When Sr3HgIn [Cmcm] is calculated with r²SCAN, the σ_abs/V for a small spherical nanoparticle in water at λ = 400–700 nm is 42 μm²/μm³ and the σ_abs/V for a small spherical nanoparticle in water at λ = 700–1350 nm is 6.3 μm²/μm³.
When a disordered solid solution of CaSrO (63.1% Ca) [Fm3̄m, No. 225] is calculated with HSE06, the bandgap calculated with spin–orbit coupling (SOC) is 5.05 eV, the theoretical minimum vertical gap between the valence and conduction bands is 5.30 eV and the theoretical band gap bowing parameter is 0.24 eV.
When Ag₅Cu₃ [I4mm, No. 107] is calculated with PET-MAD-S 1.6 (machine-learned potential), the VRH shear modulus G is 38.18 GPa, the E_Hill is 101.8 GPa, the second-order elastic constant C11 is 141.0 GPa, the second-order elastic constant C12 is 82.27 GPa, the second-order elastic constant C13 is 86.79 GPa and the second-order elastic constant C33 is 119.4 GPa.
When C16H36N4NiO4P2S4 [P-1] is calculated with r2SCAN+rVV10, the average partial charge on nitrogen by Bader partitioning is -1.52 e, the average partial charge on hydrogen by Bader partitioning is 0.05 e, the average partial charge on nickel by Bader partitioning is 0.59 e, the average partial charge on carbon by Bader partitioning is 0.28 e, the average partial charge on phosphorus by Bader partitioning is 3.32 e and the average partial charge on oxygen by Bader partitioning is -1.37 e.
When an Al atom occupying a Sc lattice site (Al_Sc) in Sc₄C₃ [I4̄3d, No. 220] (at the chemical potential limit most favorable to the defect) is calculated with r2SCAN with HSE06 band edges, the E_f(q = 0, EF = E_VBM) is 1.02 eV and the E_f(q = -2, EF = E_VBM) is 3.13 eV.
When holes in Ba₂Bi₂O₂Se₃ [C2/m, No. 12] is calculated with r2SCAN + spin-orbit coupling (remark: The undoped crystal's own electrons and holes change the coefficient by 10 μV/K or more up to 10¹⁸ per cm³ at 900 K, and the second set's often at heavier doping and lower temperature too. Those values hang on the gap, and on giving electrons and holes the same relaxation time. r2SCAN usually makes a gap too narrow. HSE06 gives these bands a gap of 1.42 eV), the thermoelectric power at 600 K and a carrier density of 1e+18 cm⁻³ is 604 uV/K, the thermoelectric power at 600 K and a carrier density of 1e+19 cm⁻³ is 408 uV/K, the thermoelectric power at 600 K and a carrier density of 1e+20 cm⁻³ is 223 uV/K and the thermoelectric power at 600 K and a carrier density of 1e+21 cm⁻³ is 79 uV/K.
When 1T-SnSe2 [P-3m1] (temperature: 300) is calculated with derived from AMSET without the carriers' screening of phonons (r2SCAN's bands fitted to HSE06's, with spin-orbit coupling), and from the phonons' Boltzmann equation (r2SCAN+rVV10), the maximum n-type thermoelectric figure of merit at 300 K using the computed κL is 0.07.
We ran r2SCAN+U on TlMnF6 [P-1] and found that its avg. Bader vol. (Tl) is 15.2 Å^3, its avg. Bader vol. (Mn) is 7.5 Å^3 and its avg. Bader vol. (F) is 14.8 Å^3.
When BaScAu2Ga2 [P-3m1] is calculated with HISS, the theoretical band gap Eg is 0.0 eV.
We ran r²SCAN on USbN [P4/nmm, No. 129] and found that its volume per atom is 20 Å^3/atom.
We ran r²SCAN on In₆N₂P₃As [P3m1, No. 156] and found that its volume per atom is 23 Å^3/atom.
When a Sn atom occupying a Zr lattice site (Sn_Zr) (15-fold site) in Zr₃IrN [Cmcm, No. 63] (substituted fraction x = 1/18) is calculated with r²SCAN, the N(E) within ~0.4 eV of EF is 0.552 states/eV per atom.
We ran GW (G0W0@r2SCAN) on monoclinic Cu2GeS3 [Cc] and found that its Z(VBM) is 0.68 and its QP renormalization factor Z_CBM is 0.73.
When Ba2AlBi2 [Ibam] is calculated with r2SCAN+rVV10, the ρλ product along the least favorable axis is 49.4 ×10⁻¹⁶ Ω m².
When Co₄SnS₈ [F4̄3m, No. 216] is calculated with r²SCAN, the hull distance is 48 meV atom⁻¹, the cohesive energy per atom is 3.99 eV atom⁻¹, the mass per unit volume is 4.39 g cm⁻³ and the ΔHf (incl. SOC) is -0.463 eV atom⁻¹.
When BaFeF4 [Cmc21] is calculated with r2SCAN+U, the elastic constant C11 is 144 GPa, the elastic constant C12 is 40.5 GPa, the elastic constant C13 is 54.3 GPa, the elastic constant C22 is 75.1 GPa, the elastic constant C23 is 39.9 GPa and the elastic constant C33 is 69.6 GPa.
We ran SevenNet-0 (machine-learned potential) on Zn5In2S8 [I-4m2] and found that its volume per atom is 22 Å^3/atom.
We ran GGA-PBEsol on LaNiGe [P6₃/mmc, No. 194] and found that its N(E) within ~0.4 eV of EF is 0.912 states/eV per atom.
When Ca3AgGa [Cmcm] is calculated with r²SCAN, the ρλ product along the least favorable axis is 23.1 ×10⁻¹⁶ Ω m².
When C10H6F3N [P212121] is calculated with r2SCAN+rVV10, the minimum C–H interatomic distance is 1.08 Å, the minimum C–N interatomic distance is 1.32 Å, the minimum C–F interatomic distance is 1.34 Å and the closest C–C contact distance is 1.37 Å.
When La₅Cu₂Ga₅ [C2/m, No. 12] is calculated with r²SCAN, the perceptual lightness L* is 78, the CIELAB a* is 1, the CIELAB b* is 2 and the CIELAB chroma C* is 2.
When BaV(PO4)2 [P-1] is calculated with r2SCAN+U, the saturation magnetisation μ_0M_s is 0.073 T.
When Y₃ScP₄ [Pm3̄m, No. 221] is calculated with r²SCAN, the formation energy from the elements is -1.8 eV atom⁻¹.
We ran r²SCAN on the (110) surface of half-Heusler LiInGe [F-43m] and found that its workfunction is 3.8 eV.